{"formula": "GaBP2", "sg": "P3m1, no. 156", "xc": "PET-MAD-S 1.6 (machine-learned potential)", "conventional cell volume (4 atoms) [Å³]": 62.92}
{"formula": "IrSnSe", "sg": "P2_1/c, no. 14", "xc": "HSE", "conventional cell volume [Å³]": 240.3, "number of formula units Z": 4}